Task: estimate the r2SCAN result for orthorhombic Rb3NbO4 in Pmn2_1.
Answer: cell volume per atom 24.4 Å3/atom

Q: What does r2SCAN+rVV10 give for rhombohedral MoPb12S2 in R3m?
A: The cell volume per atom is 27.8 Å3/atom.

Q: What does r2SCAN+rVV10 give for K2Ga2As2O7 in P-31c?
A: The cell volume per atom is 16.3 Å3/atom.

Task: estimate the r2SCAN result for trigonal NaBiTeO6 in P312.
Answer: cell volume per atom 14.2 Å3/atom